Within r2SCAN, Sc3PdGa in Cmcm is found to have a 4p orbital population per Ga atom (occupied states) of 2.8 and a centroid of the occupied Ga 4p PDOS (E_F = 0) of -2.31 eV. Within r2SCAN, SiO2 (silica) in Cmcm is found to have a theoretical band gap E_g of 6.2 eV. In experiments on SiO2 (amorphous, fused silica), the band gap is 9.0 eV (298 K). Zn2Ti3O8 in P-1 (gap: G0W0, wavelength: 589, thickness: 500) was studied in an independent-particle absorption spectrum (r2SCAN, shifted to G0W0's gap), where its theoretical energy of the absorption threshold above the fundamental gap equals 0.08 eV, its real part of the complex refractive index at 589 nm equals 2.21 and its birefringence value (Δn) at λ = 589 nm equals 0.221. Within r2SCAN+rVV10, GeSi2P4 in P-42m is found to have a net magnetization of 0.0 Bohr magnetons per atom. ScFe6Ge6 in P6/mmm was studied in r2SCAN, where its net magnetization equals 0.0 Bohr magnetons per atom. ScNi2Ge2Si in I4/mmm was studied in r2SCAN, where its electronic density of states at the Fermi level N(E_F) equals 0.46 per eV per atom. In8AlGaAs10 in Cm (+2% uniaxial strain along [010], other dimensions held) was studied in r2SCAN, where its mean nearest-neighbour (NN) spacing equals 2.582 Å, its minimum first-shell distance around As equals 2.481 Å and its maximum first-shell bond length around arsenic equals 2.674 Å. PaI4 (protactinium tetraiodide) in C2/c was studied in r2SCAN+rVV10, where its DOS effective mass m_d* of the conduction band equals 21 mₑ, its conduction band effective density of states N_c at 300 K equals 2.4e+21 cm⁻³, its splitting between the lowest CB and the next like-spin CB equals 0.11 eV, its hole DOS effective mass equals 28 mₑ, its effective DOS N_v (T = 300 K) equals 3.7e+21 cm⁻³ and its E(VB) − E(VB−1) in the spin channel of the valence-band maximum equals 1.12 eV. The point defect H_{i} in pyrochlore-type scandium disilicate was studied in HSE06, where its (1+/1−) level relative to the valence band maximum equals 3.96 eV and its (1+/1−) level's depth below the conduction band minimum equals 1.72 eV. The point defect Zn_{In} in bixbyite indium oxide (site 24d at 0.28 0 0.25) was studied in r2SCAN with HSE06 band edges, where its (2+/1+) level relative to the valence band maximum equals 0.54 eV, its (2+/1+) level's depth below the conduction band minimum equals 2.05 eV, its acceptor ionization energy (0/1−) equals 1.27 eV and its (0/1−) level's depth below the conduction band minimum equals 1.32 eV. Hf2WAl3 in R-3m (-1.5% uniaxial strain along [0001]) was studied in r2SCAN, where its lowest zone-centre optic mode frequency (negative when imaginary) equals 104.7 1/cm. Ga(OH)2Cl in P1 was studied in derived from HSE06, and from the study of self-trapping (r2SCAN, with the carrier's self-interaction removed), with any spin-orbit correction, where its theoretical bandgap with any SOC correction, minus the depth of the hole polaron level equals 1.75 eV. Within r2SCAN, Ba2Si (dibarium silicide) in P-62m is found to have a nearest-neighbour bond length d(Ba–Si) of 3.27 Å. Within r2SCAN, La4CoFeTi2Ge2N6 in P-4m2 is found to have an atomic volume of 16 A^3/atom. SrYBS4 in P2_1/m was studied in r2SCAN, where its mean Bader atomic volume of strontium equals 18.8 Å^3, its mean Bader atomic volume of yttrium equals 14.4 Å^3, its mean Bader atomic volume of boron equals 3.7 Å^3 and its mean Bader atomic volume of sulfur equals 27.5 Å^3. Within r2SCAN+U+rVV10, CsNiCl3 (cesium nickel chloride) in P6_3/mmc is found to have a square root of the per-axis mean-square displacement (MSD) of Cs at 0 K of 0.049 Å, a square root of the per-axis mean-square displacement (MSD) of Ni at 0 K of 0.048 Å and a square root of the per-axis mean-square displacement (MSD) of Cl at 0 K of 0.058 Å. SrLa2Ni4Ga2 in C2/m was studied in r2SCAN, where its electronic density of states at the Fermi level N(E_F) equals 0.61 per eV per atom. Mg6IrPt5 in Cmmm was studied in r2SCAN, where its atomic volume equals 15 A^3/atom. a-Zr0.9Ge0.05Te0.05O2 was studied in r2SCAN+rVV10 (remark: a learned potential made the glass), where its ⟨Z*⟩ of Ge equals 3.85 e, its ⟨Z*⟩ of O equals -2.54 e, its ⟨Z*⟩ of Te equals 4.55 e and its ⟨Z*⟩ of Zr equals 5.18 e. Within r2SCAN+U, Mn2(SO4)3 in C2/c is found to have a CB effective mass m_e* at 14° from the a* direction of 0.76 mₑ, an electron effective mass along b of 3.5 mₑ and a m_e* at 14° from c of 15 mₑ. TiSnO4 in I-4m2 was studied in LDA, where its atomic volume equals 12 A^3/atom. Zr2TiPt in P4/mmm was studied in r2SCAN, where its electronic density of states at the Fermi level N(E_F) equals 0.78 per eV per atom. BaMnF4 (barium manganese fluoride) in I4_1/amd was studied in r2SCAN+U, where its zz component of the Ba electric-field-gradient tensor in its principal axis system equals 0.92 ×10²¹ V/m², its η_Q(Ba) equals 0.00, its absolute value of the nuclear quadrupole coupling constant of barium equals 5.25 MHz, its maximum barium nuclear quadrupole resonance (NQR) frequency equals 2.63 MHz, its zz component of the Mn electric-field-gradient tensor in its principal axis system equals -5.87 ×10²¹ V/m² and its η_Q(Mn) equals 0.00. Within r2SCAN+rVV10, Ag4Sn2Te5 in R-3m is found to have a C11 of 60.4 GPa, a C12 of 42.4 GPa, a C13 of 40.2 GPa, a C33 of 80.9 GPa, a C44 of 6.0 GPa and a C14 of -1.4 GPa. Within r2SCAN, BiCd4O(BO3)3 in Cm is found to have an average high-frequency dielectric constant ε_∞ of 4.00. MnPd5Au2 in I4/mmm was studied in r2SCAN, where its zz component of the Mn electric-field-gradient tensor in its principal axis system equals -0.30 ×10²¹ V/m², its η_Q(Mn) equals 0.56, its absolute value of the nuclear quadrupole coupling constant of manganese equals 2.37 MHz and its maximum manganese nuclear quadrupole resonance (NQR) frequency equals 0.675 MHz. Within r2SCAN+rVV10, Sr2TeAt2 in P-3m1 is found to have a valence-band separation E_v1 − E_v2 of 0.02 eV. Within r2SCAN, Sr3BiRhO6 in R-3c is found to have a mean onsite force constant of the strontium atoms of 109 N/m, a mean onsite force constant of the bismuth atoms of 189 N/m, a mean onsite force constant of the rhodium atoms of 486 N/m and a mean onsite force constant of the oxygen atoms of 132 N/m. Within r2SCAN and r2SCAN+rVV10, GaPSe3S in P1 is found to have a largest linear electro-optic coefficient of 8.37 pm/V, a largest EO figure of merit n³r of 138 pm/V and a highest n³r normalized by the relative permittivity in the field direction of 15.4 pm/V. La4Se3S5 in P1 was studied in GAM, where its formation energy from the elements equals -1.5 eV per atom. Within r2SCAN, the a-SiO2/a-HfO2 interface with Pa–Ti oxide interlayer (cation ratio 50:50) (remark: a learned potential made the glass) is found to have a Vth change of -0.141 V, an additional thickness of 2.87 Å and an energy difference ΔE per cation relative to the parent oxide crystal of 0.173 eV. Within r2SCAN, KCu2VS4 in Ama2 (remark: signs depend on the cell's orientation) is found to have a r23 of 1.70 pm/V, a r33 of 1.59 pm/V, a r42 of 1.54 pm/V, a r51 of -1.46 pm/V and a r13 of 0.13 pm/V.